Simulation summary

With r²SCAN, we obtain for intermetallic TiFeAl [I4mm, No. 107] a bulk modulus B of 125 GPa.
With PET-OMat-S (machine-learned potential), we obtain for intermetallic SrMg6InGa [P4mm, No. 99] a bulk modulus B of 35 GPa.